BaMgAg2 (space group Pmmn)
functional: r2SCAN
11 component of the elastic stiffness tensor in Voigt notation: 60.7 GPa
12 component of the elastic stiffness tensor in Voigt notation: 25.8 GPa
13 component of the elastic stiffness tensor in Voigt notation: 21.7 GPa
22 component of the elastic stiffness tensor in Voigt notation: 47.9 GPa
23 component of the elastic stiffness tensor in Voigt notation: 21.7 GPa
33 component of the elastic stiffness tensor in Voigt notation: 46.7 GPa

ordered Ca2In0.5Al0.5 (space group C2/c)
functional: r2SCAN
11 component of the elastic stiffness tensor in Voigt notation: 65.6 GPa
12 component of the elastic stiffness tensor in Voigt notation: 7.9 GPa
13 component of the elastic stiffness tensor in Voigt notation: 12.4 GPa
22 component of the elastic stiffness tensor in Voigt notation: 63.8 GPa
23 component of the elastic stiffness tensor in Voigt notation: 15.7 GPa
33 component of the elastic stiffness tensor in Voigt notation: 53.1 GPa

Zr4Al (space group I4/m)
functional: r2SCAN
16 component of the elastic stiffness tensor in Voigt notation: -4.7 GPa

C10H15NO (space group P2_1)
functional: r2SCAN+rVV10
44 component of the elastic stiffness tensor in Voigt notation: 10.5 GPa
55 component of the elastic stiffness tensor in Voigt notation: 9.0 GPa
66 component of the elastic stiffness tensor in Voigt notation: 11.6 GPa
15 component of the elastic stiffness tensor in Voigt notation: -2.9 GPa
25 component of the elastic stiffness tensor in Voigt notation: -3.2 GPa
35 component of the elastic stiffness tensor in Voigt notation: -5.1 GPa

C4H5O4NS (space group P-1)
functional: r2SCAN+rVV10
24 component of the elastic stiffness tensor in Voigt notation: -1.6 GPa
25 component of the elastic stiffness tensor in Voigt notation: -4.3 GPa
26 component of the elastic stiffness tensor in Voigt notation: 3.9 GPa
34 component of the elastic stiffness tensor in Voigt notation: -4.9 GPa
35 component of the elastic stiffness tensor in Voigt notation: -1.8 GPa
36 component of the elastic stiffness tensor in Voigt notation: -1.5 GPa

VRuIr2 (space group Ama2)
functional: r2SCAN
44 component of the elastic stiffness tensor in Voigt notation: 206 GPa
55 component of the elastic stiffness tensor in Voigt notation: 163 GPa
66 component of the elastic stiffness tensor in Voigt notation: 164 GPa

SrMg11Ni (space group C2/m)
functional: r2SCAN
11 component of the elastic stiffness tensor in Voigt notation: 66.6 GPa
12 component of the elastic stiffness tensor in Voigt notation: 26.1 GPa
13 component of the elastic stiffness tensor in Voigt notation: 24.0 GPa
22 component of the elastic stiffness tensor in Voigt notation: 64.0 GPa
23 component of the elastic stiffness tensor in Voigt notation: 33.3 GPa
33 component of the elastic stiffness tensor in Voigt notation: 60.2 GPa

MnInAlTe4 (space group I-4)
functional: r2SCAN+rVV10
11 component of the elastic stiffness tensor in Voigt notation: 41.9 GPa
12 component of the elastic stiffness tensor in Voigt notation: 19.2 GPa
13 component of the elastic stiffness tensor in Voigt notation: 26.3 GPa
33 component of the elastic stiffness tensor in Voigt notation: 44.7 GPa
44 component of the elastic stiffness tensor in Voigt notation: 22.7 GPa
66 component of the elastic stiffness tensor in Voigt notation: 18.0 GPa

ordered Hg0.5Cd0.5Te (space group Pmn2_1)
functional: r2SCAN+rVV10
44 component of the elastic stiffness tensor in Voigt notation: 10.8 GPa
55 component of the elastic stiffness tensor in Voigt notation: 10.9 GPa
66 component of the elastic stiffness tensor in Voigt notation: 11.6 GPa

Ta2W4Mo (space group R-3m)
functional: r2SCAN
11 component of the elastic stiffness tensor in Voigt notation: 443 GPa
12 component of the elastic stiffness tensor in Voigt notation: 190 GPa
13 component of the elastic stiffness tensor in Voigt notation: 214 GPa
33 component of the elastic stiffness tensor in Voigt notation: 393 GPa
44 component of the elastic stiffness tensor in Voigt notation: 142 GPa
14 component of the elastic stiffness tensor in Voigt notation: -16.2 GPa

Ti3O5(SeO3) (space group P1)
functional: r2SCAN
45 component of the elastic stiffness tensor in Voigt notation: -9.9 GPa
46 component of the elastic stiffness tensor in Voigt notation: 2.6 GPa
56 component of the elastic stiffness tensor in Voigt notation: -7.4 GPa

C4H10Cl3N2O2U (space group P-1)
functional: r2SCAN+rVV10
24 component of the elastic stiffness tensor in Voigt notation: -0.9 GPa
25 component of the elastic stiffness tensor in Voigt notation: 1.2 GPa
26 component of the elastic stiffness tensor in Voigt notation: 2.5 GPa
34 component of the elastic stiffness tensor in Voigt notation: -2.3 GPa
35 component of the elastic stiffness tensor in Voigt notation: -0.8 GPa
36 component of the elastic stiffness tensor in Voigt notation: 1.8 GPa

YCrS3 (space group Pnma)
functional: r2SCAN
44 component of the elastic stiffness tensor in Voigt notation: 32.3 GPa
55 component of the elastic stiffness tensor in Voigt notation: 63.8 GPa
66 component of the elastic stiffness tensor in Voigt notation: 57.6 GPa

YSbSe3 (space group P2_1/m)
functional: r2SCAN+rVV10
11 component of the elastic stiffness tensor in Voigt notation: 73.1 GPa
12 component of the elastic stiffness tensor in Voigt notation: 23.6 GPa
13 component of the elastic stiffness tensor in Voigt notation: 22.9 GPa
22 component of the elastic stiffness tensor in Voigt notation: 81.2 GPa
23 component of the elastic stiffness tensor in Voigt notation: 17.7 GPa
33 component of the elastic stiffness tensor in Voigt notation: 31.8 GPa

Ta2PtS6 (space group C2/m)
functional: r2SCAN+rVV10
44 component of the elastic stiffness tensor in Voigt notation: 25.5 GPa
55 component of the elastic stiffness tensor in Voigt notation: 19.5 GPa
66 component of the elastic stiffness tensor in Voigt notation: 11.6 GPa
15 component of the elastic stiffness tensor in Voigt notation: 5.4 GPa
25 component of the elastic stiffness tensor in Voigt notation: 3.1 GPa
35 component of the elastic stiffness tensor in Voigt notation: 21.6 GPa

Hf4Ga3 (space group P6/mmm)
functional: r2SCAN
11 component of the elastic stiffness tensor in Voigt notation: 272 GPa
12 component of the elastic stiffness tensor in Voigt notation: 56.1 GPa
13 component of the elastic stiffness tensor in Voigt notation: 59.6 GPa
33 component of the elastic stiffness tensor in Voigt notation: 241 GPa
44 component of the elastic stiffness tensor in Voigt notation: 92.8 GPa

Ca2MgBiN (space group P4/mmm)
functional: r2SCAN
11 component of the elastic stiffness tensor in Voigt notation: 130 GPa
12 component of the elastic stiffness tensor in Voigt notation: 17.7 GPa
13 component of the elastic stiffness tensor in Voigt notation: 40.1 GPa
33 component of the elastic stiffness tensor in Voigt notation: 127 GPa
44 component of the elastic stiffness tensor in Voigt notation: 67.3 GPa
66 component of the elastic stiffness tensor in Voigt notation: 44.1 GPa

ScMgInSn (space group Pmmm)
functional: r2SCAN
11 component of the elastic stiffness tensor in Voigt notation: 118 GPa
12 component of the elastic stiffness tensor in Voigt notation: 45.0 GPa
13 component of the elastic stiffness tensor in Voigt notation: 43.8 GPa
22 component of the elastic stiffness tensor in Voigt notation: 98.3 GPa
23 component of the elastic stiffness tensor in Voigt notation: 42.8 GPa
33 component of the elastic stiffness tensor in Voigt notation: 93.3 GPa

YTiP (space group P4/nmm)
functional: r2SCAN
11 component of the elastic stiffness tensor in Voigt notation: 189 GPa
12 component of the elastic stiffness tensor in Voigt notation: 91.0 GPa
13 component of the elastic stiffness tensor in Voigt notation: 62.5 GPa
33 component of the elastic stiffness tensor in Voigt notation: 153 GPa
44 component of the elastic stiffness tensor in Voigt notation: 79.9 GPa
66 component of the elastic stiffness tensor in Voigt notation: 99.3 GPa

CuTe2Br (space group P21/c)
functional: r2SCAN+rVV10
44 component of the elastic stiffness tensor in Voigt notation: 12.9 GPa
55 component of the elastic stiffness tensor in Voigt notation: 8.4 GPa
66 component of the elastic stiffness tensor in Voigt notation: 24.8 GPa
15 component of the elastic stiffness tensor in Voigt notation: 0.7 GPa
25 component of the elastic stiffness tensor in Voigt notation: 0.1 GPa
35 component of the elastic stiffness tensor in Voigt notation: -1.3 GPa

ordered TaW0.5Mo0.5 (space group P4/mmm)
functional: r2SCAN
11 component of the elastic stiffness tensor in Voigt notation: 386 GPa
12 component of the elastic stiffness tensor in Voigt notation: 182 GPa
13 component of the elastic stiffness tensor in Voigt notation: 180 GPa
33 component of the elastic stiffness tensor in Voigt notation: 384 GPa
44 component of the elastic stiffness tensor in Voigt notation: 62.3 GPa
66 component of the elastic stiffness tensor in Voigt notation: 64.5 GPa

LaPdIn4 (space group Cmcm)
functional: r2SCAN
44 component of the elastic stiffness tensor in Voigt notation: 26.0 GPa
55 component of the elastic stiffness tensor in Voigt notation: 48.2 GPa
66 component of the elastic stiffness tensor in Voigt notation: 28.7 GPa

Ca6TeSe5 (space group C2/m)
functional: r2SCAN+rVV10
11 component of the elastic stiffness tensor in Voigt notation: 95.5 GPa
12 component of the elastic stiffness tensor in Voigt notation: 25.5 GPa
13 component of the elastic stiffness tensor in Voigt notation: 32.7 GPa
22 component of the elastic stiffness tensor in Voigt notation: 95.3 GPa
23 component of the elastic stiffness tensor in Voigt notation: 32.5 GPa
33 component of the elastic stiffness tensor in Voigt notation: 88.6 GPa

Co3Zn5 (space group Cmmm)
functional: r2SCAN
11 component of the elastic stiffness tensor in Voigt notation: 171 GPa
12 component of the elastic stiffness tensor in Voigt notation: 120 GPa
13 component of the elastic stiffness tensor in Voigt notation: 120 GPa
22 component of the elastic stiffness tensor in Voigt notation: 167 GPa
23 component of the elastic stiffness tensor in Voigt notation: 117 GPa
33 component of the elastic stiffness tensor in Voigt notation: 171 GPa

Ta4NbGeB2 (space group I4/mcm)
functional: r2SCAN
11 component of the elastic stiffness tensor in Voigt notation: 479 GPa
12 component of the elastic stiffness tensor in Voigt notation: 123 GPa
13 component of the elastic stiffness tensor in Voigt notation: 144 GPa
33 component of the elastic stiffness tensor in Voigt notation: 424 GPa
44 component of the elastic stiffness tensor in Voigt notation: 178 GPa
66 component of the elastic stiffness tensor in Voigt notation: 151 GPa

V3SbO9 (space group Cc)
functional: r2SCAN
11 component of the elastic stiffness tensor in Voigt notation: 34.7 GPa
12 component of the elastic stiffness tensor in Voigt notation: 6.4 GPa
13 component of the elastic stiffness tensor in Voigt notation: 1.7 GPa
22 component of the elastic stiffness tensor in Voigt notation: 51.0 GPa
23 component of the elastic stiffness tensor in Voigt notation: 3.7 GPa
33 component of the elastic stiffness tensor in Voigt notation: 11.2 GPa

La3Ni4Si2 (space group C2/m)
functional: r2SCAN
44 component of the elastic stiffness tensor in Voigt notation: 37.8 GPa
55 component of the elastic stiffness tensor in Voigt notation: 31.7 GPa
66 component of the elastic stiffness tensor in Voigt notation: 12.9 GPa
15 component of the elastic stiffness tensor in Voigt notation: -8.2 GPa
25 component of the elastic stiffness tensor in Voigt notation: -7.4 GPa
35 component of the elastic stiffness tensor in Voigt notation: 11.9 GPa

ZnIn2SnO6 (space group R3)
functional: r2SCAN
11 component of the elastic stiffness tensor in Voigt notation: 293 GPa
12 component of the elastic stiffness tensor in Voigt notation: 153 GPa
13 component of the elastic stiffness tensor in Voigt notation: 105 GPa
33 component of the elastic stiffness tensor in Voigt notation: 221 GPa
44 component of the elastic stiffness tensor in Voigt notation: 54.0 GPa
14 component of the elastic stiffness tensor in Voigt notation: 15.6 GPa

RuPtZnAl (space group F-43m)
functional: r2SCAN
11 component of the elastic stiffness tensor in Voigt notation: 338 GPa
12 component of the elastic stiffness tensor in Voigt notation: 154 GPa
44 component of the elastic stiffness tensor in Voigt notation: 122 GPa

W3RuIr2 (space group P4/mmm)
functional: r2SCAN
11 component of the elastic stiffness tensor in Voigt notation: 688 GPa
12 component of the elastic stiffness tensor in Voigt notation: 113 GPa
13 component of the elastic stiffness tensor in Voigt notation: 240 GPa
33 component of the elastic stiffness tensor in Voigt notation: 575 GPa
44 component of the elastic stiffness tensor in Voigt notation: 214 GPa
66 component of the elastic stiffness tensor in Voigt notation: 98.1 GPa

La2PdCu3P4 (space group P-4m2)
functional: r2SCAN
11 component of the elastic stiffness tensor in Voigt notation: 157 GPa
12 component of the elastic stiffness tensor in Voigt notation: 87.1 GPa
13 component of the elastic stiffness tensor in Voigt notation: 99.6 GPa
33 component of the elastic stiffness tensor in Voigt notation: 168 GPa
44 component of the elastic stiffness tensor in Voigt notation: 61.8 GPa
66 component of the elastic stiffness tensor in Voigt notation: 28.0 GPa

BaCa2LaAg4 (space group R-3m)
functional: r2SCAN
11 component of the elastic stiffness tensor in Voigt notation: 64.1 GPa
12 component of the elastic stiffness tensor in Voigt notation: 27.6 GPa
13 component of the elastic stiffness tensor in Voigt notation: 27.2 GPa
33 component of the elastic stiffness tensor in Voigt notation: 33.9 GPa
44 component of the elastic stiffness tensor in Voigt notation: 16.6 GPa
14 component of the elastic stiffness tensor in Voigt notation: -2.5 GPa